## lanthanum ammonium sulfate (P21/m, No. 11)
hybrid DFT (HSE06) results
calculated E_g: 7.50 eV